Computed values

| Crystal | Symmetry | Functional | Result |
|---|---|---|---|
| 1T-tantalum disulfide | - | r²SCAN+rVV10 | conventional cell volume (3 atoms) 58.31 Å³ |
| CdGa2GeN4 | I-42m | HSE06 hybrid DFT | conventional cell volume 194.8 Å³; number of atoms in the cell 16; volume per atom 12.18 Å³ |
| monoclinic Mg8In2Ga | C2/m, #12 | r2SCAN meta-GGA | conventional cell volume 478.3 Å³; number of formula units Z 2; volume per atom 21.74 Å³ |
| orthorhombic La2NiRhGe4 | Amm2, #38 | r2SCAN meta-GGA | conventional cell volume 320.0 Å³; number of formula units Z 2 |